First-principles data

## CCdFKO$_{3}$ in P-6m2, No. 187
DFT-LDA results
volume of the conventional unit cell: 92.87 Å³
number of atoms in the cell: 7
volume per atom: 13.27 Å³

## Br$_{6}$CeNaSr in P-31c, No. 163
r²SCAN+U results
unit cell volume: 639.5 Å³
number of atoms in the cell: 18

## Al2InGaO6 in R3
MACE-MPA-0 (machine-learned potential) results
cell volume V (hexagonal axes): 299.2 Å³
number of atoms in the cell: 30

## NiSnSe in P213
DFT (PBE) results
unit cell volume (Z = 4): 228.1 Å³

## CaGa$_{6}$Zn in P4/mmm, No. 123
r2SCAN meta-GGA results
unit cell volume (8 atoms): 153.2 Å³

## AgTi$_{3}$ in Pm-3n, No. 223
OFR2 results
conventional cell volume (Z = 2): 131.4 Å³

## Cl$_{2}$Hg in Pnma, No. 62
PET-OMat (a learned potential that was trained on PBE), at its own relaxed structure and not DFT's results
unit cell volume: 402.5 Å³
number of formula units Z: 4
volume per atom: 33.54 Å³

## Co$_{3}$Ir$_{3}$Ta$_{2}$ in P-6m2, No. 187
r2SCAN meta-GGA results
conventional cell volume: 108.3 Å³
number of formula units Z: 1

## ErFe2Co3 in Cmmm
r2SCAN meta-GGA results
cell volume (12 atoms): 169.1 Å³

## Ag in Fm-3m, No. 225
SCC-DFTB (tight binding) results
unit-cell volume (4 atoms): 77.06 Å³

## U3Fe2PtGa3 in P-6
SOGGA results
cell volume V (Z = 1): 147.0 Å³

## PbGeP2 in I-42d
r2SCAN meta-GGA results
unit cell volume: 382.6 Å³
number of atoms in the cell: 16

## Ag$_{3}$Li$_{2}$NaSb$_{2}$ in P3m1, No. 156
DFT (PBEsol) results
unit cell volume (Z = 1): 162.2 Å³

## BaSe$_{3}$ in P4/mbm, No. 127
DFT (PBEsol) results
conventional cell volume: 207.1 Å³
number of formula units Z: 2
volume per atom: 25.89 Å³

## NpPu$_{3}$Rb$_{4}$S$_{8}$ in R-3m, No. 166
r²SCAN+rVV10 results
cell volume V (hexagonal axes, Z = 3): 1366 Å³
volume per atom: 28.45 Å³

## Ba$_{2}$O$_{6}$SnZr in P4/mmm, No. 123
revPBE results
unit cell volume: 153.0 Å³
number of atoms in the cell: 10

## HgI$_{4}$SnTl$_{2}$ in C2/m, No. 12
OFR2 results
cell volume: 599.5 Å³
number of atoms in the cell: 16

## CuPtW in P-6m2, No. 187
r2SCAN meta-GGA results
unit cell volume (3 atoms): 42.26 Å³

## CdHgSe$_{5}$Zn$_{3}$ in R3m, No. 160
PET-OMAD-S (machine-learned potential) results
cell volume V (hexagonal axes): 741.6 Å³
number of formula units Z: 3

## Ba$_{3}$CO$_{5}$ in C2/c, No. 15
r2SCAN meta-GGA results
unit-cell volume (36 atoms): 564.1 Å³

## In5PN2Sb2 in C2/m
HSE06 hybrid DFT results
conventional cell volume (Z = 2): 405.0 Å³

## cubic HfO$_{3}$Sr in Pm-3m, No. 221
DFT (PBEsol) results
volume of the conventional unit cell: 68.71 Å³
number of atoms in the cell: 5

## LiRh5In6 in Pmmn
r²SCAN+rVV10 results
unit cell volume (Z = 2): 393.6 Å³

## Ge3Sn3C2 in Cm
DFT (PBEsol) results
unit cell volume: 322.1 Å³
number of atoms in the cell: 16